First-principles data

- trigonal Br2Fe (P-3m1, No. 164): revPBE (remark: it relaxed far from the starting structure) unit cell volume (Z = 1) 108.0 Å³, volume per atom 35.99 Å³
- orthorhombic GeO4Si (Cmmm, No. 65): DFT (PBE) unit cell volume 106.4 Å³, number of formula units Z 2
- orthorhombic Al8CoCu4Rh3 (Imm2, No. 44): PET-OMat-S (machine-learned potential) unit cell volume 425.3 Å³, number of formula units Z 2
- monoclinic Cl4I4SiTa (Pm, No. 6): r²SCAN+rVV10 conventional cell volume 702.6 Å³, number of formula units Z 2, volume per atom 35.13 Å³
- triclinic Cl6IP (P1, No. 1): PBE+D3 volume of the conventional unit cell (16 atoms) 522.1 Å³, volume per atom 32.63 Å³
- Cr2TcAlSi5 (I4mm): DFT (r2SCAN) unit cell volume (Z = 2) 220.0 Å³
- hexagonal Si2Th (P6/mmm, No. 191): SCAN cell volume V 60.42 Å³, number of formula units Z 1
- Ba2TiRuO6 (P4/mmm): DFT (r2SCAN) (remark: doubtful) conventional cell volume (Z = 1) 128.1 Å³, volume per atom 12.81 Å³